First-principles data

zirconium molybdate (ZrMo₂O₈) (space group P-3m1) / r²SCAN / unit-cell volume (Z = 1) 184.1 Å³ / volume per atom 16.74 Å³
Mg₂AlO₂N (space group I4/mmm) / r²SCAN / unit-cell volume (12 atoms) 106.8 Å³ / volume per atom 8.900 Å³
stannite Cu₂HgSnS₄ / r²SCANh / unit-cell volume 340.2 Å³ / number of atoms in the cell 16 / volume per atom 21.26 Å³
RuRh (space group R-3m) / GGA-PBEsol / unit-cell volume (hexagonal axes) 80.43 Å³ / number of atoms in the cell 6
GeSi₅ (space group Imm2) / MACE-MPA-0 (machine-learned potential) / unit-cell volume (12 atoms) 250.6 Å³
chromium gallium carbide (Cr₂GaC) (space group R3m) / r²SCAN / unit-cell volume (hexagonal axes, Z = 3) 130.5 Å³ / volume per atom 10.87 Å³
TiCoNiZn (space group F-43m) / HSEsol / unit-cell volume 187.6 Å³ / number of formula units Z 4
tantalum phosphide (TaP) (space group P-6m2) / MS2 / unit-cell volume (Z = 1) 31.34 Å³
Ti7TaC4 (space group R3m) / r²SCAN / unit-cell volume (hexagonal axes, Z = 3) 482.7 Å³
MgV2S3 (space group R-3c) / GGA-PBEsol / unit-cell volume (hexagonal axes) 545.0 Å³ / number of atoms in the cell 36
MnTi₂O₆ (space group P4₂/mnm) / r²SCAN+U / unit-cell volume (Z = 2) 181.1 Å³ / volume per atom 10.06 Å³
YbPdIn₂ (space group Cmcm) / r²SCAN / unit-cell volume 356.8 Å³ / number of formula units Z 4
LiLaAlPN₄ (space group I-4) / HSE / unit-cell volume (Z = 2) 186.1 Å³
GaAl₂N₂P (space group I-4m2) / GGA-PBEsol / unit-cell volume (Z = 2) 163.0 Å³ / volume per atom 13.59 Å³
Ti₃MoPt (space group Cmcm) / r²SCAN / unit-cell volume 311.7 Å³ / number of formula units Z 4
Ti8N5 (space group P-4m2) / r²SCAN / unit-cell volume 150.0 Å³ / number of atoms in the cell 13
CsCl-type MgSc / SevenNet-0 (machine-learned potential) / unit-cell volume 46.70 Å³ / number of atoms in the cell 2
YAlO3 (space group Pnma) / GGA-PBEsol / unit-cell volume 202.6 Å³ / number of formula units Z 4
ScBN2 (space group P-6m2) / r²SCAN+rVV10 / unit-cell volume (4 atoms) 58.26 Å³
Ge3Si (space group P3m1) / r²SCAN / unit-cell volume 88.12 Å³ / number of atoms in the cell 4
HfNbO₄ (space group P-4m2) / GGA-PBEsol / unit-cell volume 63.22 Å³ / number of formula units Z 1
cesium hydrosulfide (CsSH) (space group Pnna) / HSE / unit-cell volume 648.0 Å³ / number of atoms in the cell 24
SnSi₃ (space group R3m) / GFN1-xTB (tight binding) / unit-cell volume (hexagonal axes) 289.5 Å³ / number of formula units Z 3 / volume per atom 24.12 Å³
ZrTaNb₂N₄ (space group P3m1) / GGA-PBEsol / unit-cell volume 87.60 Å³ / number of atoms in the cell 8